Calculated properties

- BiAg3Mg4 (R-3m): r²SCAN unit cell volume (hexagonal axes) 494.2 Å³, number of atoms in the cell 24
- O3-CoNaO2 (R-3m): r²SCAN unit cell volume (hexagonal axes) 112.4 Å³, number of atoms in the cell 12, volume per atom 9.363 Å³
- MoSiC2 (P3m1): r²SCAN unit cell volume 91.81 Å³, number of formula units Z 2
- Zr3HfO8 (Pmm2): GGA-PBEsol unit cell volume 132.2 Å³, number of formula units Z 1
- Rh3Al3Si (R-3m): r²SCAN unit cell volume (hexagonal axes) 303.1 Å³, number of formula units Z 3
- InLaSe3 (P4mm): r2SCAN+rVV10 unit cell volume 129.2 Å³, number of formula units Z 1
- Cu7Y2Ba4O14 (Cmmm): r²SCAN unit cell volume (Z = 2) 756.0 Å³
- TiCoCu (Cmcm): BEEF-vdW unit cell volume (12 atoms) 154.3 Å³
- zinc-blende SiGe (F-43m): GGA-PBEsol unit cell volume 170.0 Å³, number of formula units Z 4
- BiPt2Y2Sb (R3m): rev-vdW-DF2 unit cell volume (hexagonal axes) 447.4 Å³, number of atoms in the cell 18
- NbTaNa2O6 (Pmm2): MACE-MPA-0 (machine-learned potential) unit cell volume 129.0 Å³, number of formula units Z 1
- anatase TiO2 (I4_1/amd): PBEsol+U unit cell volume 139.1 Å³, number of atoms in the cell 12, volume per atom 11.59 Å³
- Mo7W6CrTe28 (P-6): r2SCAN+rVV10 unit cell volume 1081 Å³, number of formula units Z 1, volume per atom 25.73 Å³
- Cd2BaGe2 (I4/mmm): MACE-MPA-0 (machine-learned potential) unit cell volume (Z = 2) 257.0 Å³, volume per atom 25.70 Å³
- monoclinic Nb6C5: r²SCAN unit cell volume (22 atoms) 269.1 Å³
- TcAl7In8Cu16S32 (P-4): r2SCANh unit cell volume (Z = 1) 1265 Å³
- Pd3RuP5 (P2_1/c): r2SCAN+rVV10 unit cell volume (Z = 4) 563.8 Å³
- BiSb3Nb4O16 (P1): r²SCAN unit cell volume (Z = 1) 335.7 Å³
- HgC8F15 (P-1): rev-vdW-DF2 unit cell volume 660.0 Å³, number of formula units Z 2
- N4IBr3Cl4 (P-1): HSE06+D3(BJ) unit cell volume (12 atoms) 343.8 Å³
- YKCs2I6 (Fm-3m): r²SCAN unit cell volume (Z = 4) 2039 Å³
- TiIn2MgNa4S8 (C2/m): HSE06 unit cell volume 641.0 Å³, number of atoms in the cell 32
- Bi2Ge2S5 (P-3m1): HSE06+D3 unit cell volume 199.3 Å³, number of formula units Z 1
- KSrGaH6 (F-43m): r2SCAN+rVV10 unit cell volume (Z = 4) 434.2 Å³, volume per atom 12.06 Å³